DFT results

Crystal  Symmetry  Method  Result
gallium antimonide  -  PBEsol+D3(BJ)  unit cell volume (8 atoms) 220.8 Å³; volume per atom 27.60 Å³
LaPt₃B  P6/mmm, No. 191  DFT-PBE  cell volume V (Z = 2) 171.9 Å³
BeZnSe₂  P3m1, No. 156  DFT-r2SCAN  volume of the conventional unit cell 79.92 Å³; number of formula units Z 1
gallium orthoarsenate  P1̄, No. 2  DFT-r2SCAN  conventional cell volume 428.0 Å³; number of formula units Z 6
copper silver selenide  P4/nmm, No. 129  DFT-PBEsol  volume of the unit cell 101.1 Å³; number of formula units Z 2
TiWO5  I4mm  MACE-MPA-0 (machine-learned potential)  conventional cell volume (14 atoms) 251.3 Å³; volume per atom 17.95 Å³
Ba₂Ca₂BiPO  I4mm, No. 107  r2SCAN+rVV10  cell volume V 395.6 Å³; number of formula units Z 2
VIrGa  P6̄2m, No. 189  DFT-PBEsol  unit cell volume 124.0 Å³; number of atoms in the cell 9
SnMoSe₄  P2/m, No. 10  rev-vdW-DF2  unit cell volume (6 atoms) 140.9 Å³
Ba₄Nb₉O₁₆  I4/mmm, No. 139  DFT-r2SCAN  unit cell volume 805.0 Å³; number of atoms in the cell 58
geikielite (magnesium metatitanate)  R3̄, No. 148  PBE0  conventional cell volume (hexagonal axes) 305.4 Å³; number of formula units Z 6
CaCu₃Zn₂  Cmcm, No. 63  DFT-r2SCAN  cell volume 394.3 Å³; number of formula units Z 4
Sc₄GaN₅  Immm, No. 71  PET-OMat-S (machine-learned potential)  conventional cell volume 224.7 Å³; number of formula units Z 2
Cd2GeI6  P-3m1  r2SCAN+D4  cell volume V 329.5 Å³; number of formula units Z 1
MgRh2Si  Fm-3m  vdW-DF-C09  unit cell volume 212.7 Å³; number of formula units Z 4
Sr₂BiNbO₆  P4/mmm, No. 123  MACE-MPA-0 (machine-learned potential)  conventional cell volume (Z = 1) 155.6 Å³